Simulation summary

## BaVF4 (Cmcm)
r2SCAN+U results
mean Bader charge (Ba): 1.74 e
mean Bader charge (V): 1.61 e
mean Bader charge (F): -0.84 e

## Zn<sub>9</sub>Ni<sub>6</sub>LaCa<sub>2</sub> (P6/mmm)
DFT-r2SCAN results
states at the Fermi level per eV per atom of its element (Ca 3d): 0.63
states at the Fermi level per eV per atom of its element (La 5d): 0.89
states at the Fermi level per eV per atom of its element (La 4f): 0.11
states at the Fermi level per eV per atom of its element (Ni 3d): 0.69
states at the Fermi level per eV per atom of its element (Zn 3d): 0.014

## M-Nb<sub>2</sub>O<sub>5</sub>, valence-band holes
r2SCAN + SOC results
remark: The holes are so heavy that they may hop rather than move in bands, which the calculation assumes
Seebeck coefficient at 600 K (doping 1e+18 per cm³): 810 μV/K
Seebeck coefficient at 600 K (doping 1e+19 per cm³): 611 μV/K
Seebeck coefficient at 600 K (doping 1e+20 per cm³): 412 μV/K
Seebeck coefficient at 600 K (doping 1e+21 per cm³): 211 μV/K

## MgLuCsSe<sub>3</sub> (Cmcm)
r2SCAN+rVV10 results
band centre from the valence band top (filled shells, Se 4p): -1.62 eV

## La<sub>2</sub>Na<sub>2</sub>SbCl<sub>5</sub> (I4/mmm)
PET-OMat-S+D3(BJ) (machine-learned potential) results
volume: 33 Å³/atom

## L10 CuAu, vanadium replacing Au, substituted fraction x = 1/16
optPBE-vdW results
density of states within about 0.4 eV of the Fermi level: 0.360 states/eV per atom
spin polarisation near the Fermi level: 10.25 %
net spin moment of the cell: 2.903 μB
largest spin moment on one atom: 2.063 μB

## La2Ir3PdGa4 (P-4m2)
DFT-r2SCAN results
interband ε2 (3 eV): 13
interband ε2 (5 eV): 7.2

## cubic BaF<sub>2</sub>(111) on M'-type GdTaO<sub>4</sub>(010)
r2SCAN+rVV10 results
work of separation: 0.857 J/m²
shortest distance across: 2.20 Å
interface dipole: -1.09 eV

## TaScO<sub>4</sub> (Pnc2)
DFT-r2SCAN results
remark: without LO-TO splitting
highest zone-center phonon frequency: 856 cm-1

## YScO<sub>4</sub> (Cm)
PET-OMat-S+D3(BJ) (machine-learned potential) results
remark: without LO-TO splitting
highest zone-center phonon frequency: 884 cm-1

## c-BN(110) contacted by Ca<sub>5</sub>Ge<sub>3</sub>
DFT-r2SCAN results
interface energy: 2.45 J/m²

## milotaite (PdSbSe)
optB86b-vdW results
net magnetic moment: 0.0 μB/atom

## Pd<sub>2</sub>SbTe (P-6m2)
DFT-r2SCAN results
colour CIELAB (L*): 85
colour CIELAB (a*): 2
colour CIELAB (b*): 4
colour CIELAB (C*): 4

## Ca5Au (Pnma)
DFT-r2SCAN results
theoretical band gap with spin-orbit coupling: 0.00 eV

## Ba2Ga3Al5 (Ibam)
DFT-r2SCAN results
mean Bader basin volume (Ba): 26.2 Å³
mean Bader basin volume (Ga): 28.6 Å³
mean Bader basin volume (Al): 18.1 Å³

## Cu<sub>6</sub>TlO<sub>8</sub>I (Fm-3m)
DFT-HSE06 results
theoretical gap of one spin: 2.55 eV

## HfMn<sub>2</sub>Te<sub>4</sub> (C2/m)
r2SCAN+rVV10 results
bulk modulus: 47 GPa

## RhCrV (P4/nmm)
DFT-r2SCAN results
remark: The state that began with all its spins parallel has lost its moments, and lies 69 meV per spin above this order in r2SCAN, which is far less than parallel spins do in the model. So its spins don't follow the model, and none of these values can be relied on
Neel temperature: 1400 K
mean field temperature: 2580 K
Curie Weiss temperature: -3920 K
magnon bandwidth: 778 meV
fastest magnon speed: 170 km/s

## FeRhSe2 (P-4m2)
SG4 results
density of states within about 0.4 eV of the Fermi level: 0.667 states/eV per atom

## HfK<sub>2</sub>F<sub>6</sub> (C2/c)
DFT-r2SCAN results
highest phonon frequency: 549 cm-1
mean phonon frequency: 248 cm-1
Debye temperature of the mean phonon frequency: 476 K
widest phonon gap: 0 cm-1
zero point energy: 46.2 meV/atom
isochoric specific heat at 298 K: 0.525 J/(g K)

## Au<sub>7</sub>PtHf (Imm2)
SevenNet-0 (machine-learned potential) results
shear modulus (Hill average): 11.86 GPa
Young's modulus (Hill average): 34.58 GPa
Poisson's ratio (Hill average): 0.458
longitudinal speed of sound in a polycrystal: 2.928 km/s
transverse speed of sound in a polycrystal: 0.814 km/s
elastic Debye temperature: 105.3 K

## Ca2Pt2Cd (Immm)
PBEsol + SOC results
plasma energy: 4.6 eV
root mean square Fermi speed: 0.65 ×10⁶ m/s
coupling weighted logarithmic mean phonon energy: 11 meV
coupling weighted root mean square phonon energy: 14 meV
lambda times mean square phonon energy: 44 meV²
phonon energy below which half of lambda lies: 10 meV

## orthorhombic Rb<sub>2</sub>S<sub>3</sub>(100)/anosovite-type Ta<sub>3</sub>N<sub>5</sub>(001) heterojunction
r2SCAN+rVV10 with HSE06 band edges results
valence offset (film less substrate): 0.716 eV
conduction offset (film less substrate): 0.876 eV

## CuSb<sub>2</sub>F<sub>12</sub> (P-1)
r2SCAN+rVV10 and HSE06 results
strongest infrared line: 501 cm-1
strongest infrared line's intensity: 389 km/mol
total infrared intensity: 2956 km/mol
highest polar longitudinal frequency: 725 cm-1

## CaMn7O12 (Im-3)
r2SCAN+U results
colour CIELAB (L*): 44
colour CIELAB (a*): -1
colour CIELAB (b*): -1
colour CIELAB (C*): 2

## Cs2CeNp2S6 (C2/m)
r2SCAN+rVV10 results
energy above hull: 6 meV/atom
cohesive energy: 5.10 eV/atom
density: 4.94 g/cm³

## MoV<sub>3</sub>Hf<sub>2</sub> (R-3m)
DFT-r2SCAN results
reflectance (450 nm): 62 %
reflectance (550 nm): 64 %
reflectance (633 nm): 60 %
reflectance (650 nm): 60 %

## Pd<sub>2</sub>CsF<sub>5</sub> (Imma)
DFT-r2SCAN results
formation energy: -1.9 eV/atom

## ThCr<sub>2</sub>NaO<sub>8</sub> (I-4m2)
r2SCAN+U results
electrons per atom (filled shells, Cr 3d): 3.9
band centre from the valence band top (filled shells, Cr 3d): -5.53 eV
electrons per atom (filled shells, Th 6d): 1.3
band centre from the valence band top (filled shells, Th 6d): -5.00 eV
electrons per atom (filled shells, Th 5f): 0.6
band centre from the valence band top (filled shells, Th 5f): -3.90 eV

## BiPd<sub>6</sub>Tm (Fm-3m), (100) face
DFT-r2SCAN results
surface energy: 1.4 J/m2

## CdBaP<sub>2</sub>O<sub>7</sub> (P-1)
DFT-r2SCAN results
remark: without LO-TO splitting
highest zone-center phonon frequency: 1161 cm-1

## NbNi7 (P-6m2), neutral Nb-on-Ni antisite (site 3 of 3), 24-atom cell
DFT-PBEsol results
remark: doubtful: the average over energy may be far from the value at the Fermi level itself, and can even change the other way
density of states within about 0.4 eV of the Fermi level: 1.083 states/eV per atom